Computed values

TlZrS2 (P6_3/mmc) by r2SCAN -> magnetic moment per formula unit 0.00 μB
TmPt2Si2 (I4/mmm) by r2SCAN (remark: 4f moments left out) -> magnetic moment 0.00 μB/formula unit
Cu2PS5 (P1) by r2SCAN+rVV10 -> total spin moment 0.00 μB/formula unit
InGaSe3 (C2/m) by r2SCAN+rVV10 -> magnetic moment per formula unit 0.00 μB
HfHO (P-4m2) by r2SCAN+rVV10 -> net magnetic moment 0.00 μB/formula unit
Na2MnO2 (C2/c) by r2SCAN -> magnetic moment 0.00 μB per formula unit
Mg7Bi (Fm-3m) by r2SCAN+rVV10 -> total magnetic moment per formula unit 0.00 μB
Ru2CoNi (P2/m) by WC (remark: another spin order may be lower) -> magnetic moment 2.67 μB/formula unit